Calculated properties

Compound & Space group & Method & Result \\
\hline
Ni3Ga & I4/mmm, tetragonal & r²SCAN & cell volume (8 atoms) 88.72 Å³ \\
ThFe8Al4 & I4/mmm, tetragonal & GGA-PBE & cell volume (26 atoms) 364.3 Å³ \\
Fe53Ni & R32, rhombohedral & r²SCAN & cell volume (hexagonal axes) 1975 Å³; number of atoms in the cell 162 \\
calcite-type vanadium borate & R-3c, rhombohedral & LDA & cell volume (hexagonal axes, 30 atoms) 255.0 Å³; volume per atom 8.500 Å³ \\
Nd5Se4 & R-3m, rhombohedral & r²SCAN & cell volume (hexagonal axes, 27 atoms) 768.4 Å³ \\
BaCu2Se2 & I4/mmm, tetragonal & r²SCANh & cell volume (10 atoms) 215.5 Å³; volume per atom 21.55 Å³ \\
Fe4Rh2O9 & P-3c1, trigonal & r²SCAN & cell volume (Z = 2) 305.7 Å³ \\
HfS2Br2 & C2/m, monoclinic & HSE06+D3 & cell volume (Z = 4) 533.2 Å³ \\